formula & symmetry & case & method & remark & result \\
\hline
Zr₆C₂O & P3̄1m, trigonal & - & MACE-MPA-0 (machine-learned potential) & - & lowest q = 0 optical phonon frequency ν_opt (minus sign if imaginary) 130.8 cm⁻¹ \\
cubic indium(III) oxide & - & Fᵢ-Ge_In & PBE0 & Ge_In–F_i can rearrange into a lower defect & (+/0) CTL above the VBM 1.07 eV \\